First-principles data

r²SCAN+U gives CuNiAlF₆ (P3̄1c, no. 163) a formation energy relative to the convex hull of 138 meV/atom and a density of 4.26 g cm⁻³.

HSE predicts that Ca2CuNiGe2 (P-4m2) has a lowest zone-center optical phonon frequency (negative if imaginary) of 65.30 cm⁻¹.

HSE06 + spin-orbit coupling gives p-type carriers in Sc₃TlC (Pm3̄m, no. 221) a maximum S²σ/τ at room temperature of 7.0 ×10¹⁰ W/(m K² s), a maximum S²σ/τ at 600 K of 22 ×10¹⁰ W/(m K² s) and a maximum S²σ/τ at 900 K of 37 ×10¹⁰ W/(m K² s).

r²SCAN+D3(BJ) predicts that V₂CP₂ (C2/m, no. 12) has an electronic density of states near the Fermi level (within about 0.2 eV) of 0.359 states/eV per atom.

PET-OMAD-S (machine-learned potential) predicts that VPtAl₂ (P4/mmm, no. 123) has a ΔHf of -0.58 eV atom⁻¹.

vdW-DF2 gives CdHgZn₂S₄ (P4̄2m, no. 111) a theoretical bandgap energy of 0.47 eV.

SevenNet-0 (machine-learned potential) predicts that Ga₄C₃ (R3̄m, no. 166) has a ΔHf of 0.43 eV atom⁻¹.

GGA-PBEsol predicts that Y2ScCS2 (P63/mmc) has a density of 4.60 g cm⁻³, an energy relative to the most stable decomposition products of 107 meV/atom and an electronic DOS g(EF) of 0.45 per eV per atom.